Li6Mn5O10 (space group Cm) by r2SCAN+U -> cell volume V (Z = 2) 417.1 Å³, volume per atom 9.930 Å³
Pb4S3SeTe4 (space group P3m1) by rVV10 -> cell volume V 367.4 Å³, number of formula units Z 1, volume per atom 30.61 Å³
NbZrPt2S8 (space group C2/m) by r2SCAN+rVV10 -> cell volume V (24 atoms) 479.8 Å³, volume per atom 19.99 Å³
Nb10MnRe (space group I4/mmm) by HSE -> cell volume V (24 atoms) 406.5 Å³
KLiWO4 (space group P63) by r²SCAN -> cell volume V 244.2 Å³, number of atoms in the cell 14
BaCa2I3Br3 (space group P2/m) by GGA-PBE -> cell volume V (Z = 2) 1051 Å³, volume per atom 58.37 Å³
NbSnS4 (space group C2/m) by rev-vdW-DF2 -> cell volume V (12 atoms) 259.3 Å³, volume per atom 21.60 Å³
MgCdZn2O4 (space group Amm2) by MACE-MPA-0 (machine-learned potential) -> cell volume V (16 atoms) 225.1 Å³
TaNi2Sn (space group Fm-3m) by r²SCAN -> cell volume V (Z = 4) 231.0 Å³
LuNiPb (space group P-62m) by r²SCAN -> cell volume V (Z = 3) 177.9 Å³
wurtzite BN by optB88-vdW -> cell volume V 24.28 Å³, number of atoms in the cell 4
Mo2S3Se (space group R3m) by r2SCAN+D3(BJ) -> cell volume V (hexagonal axes) 664.8 Å³, number of formula units Z 6, volume per atom 18.47 Å³
rhombohedral LaGaO3 (space group R-3c) by r²SCAN -> cell volume V (hexagonal axes) 354.9 Å³, number of formula units Z 6
MnMoO4 (space group P63mc) by r2SCAN+U -> cell volume V (Z = 2) 329.9 Å³, volume per atom 27.49 Å³
ZrRuTe (space group F-43m) by r2SCAN+rVV10 -> cell volume V (Z = 4) 246.8 Å³
PrMo2Si2C (space group P4/mmm) by r²SCAN -> cell volume V (6 atoms) 97.02 Å³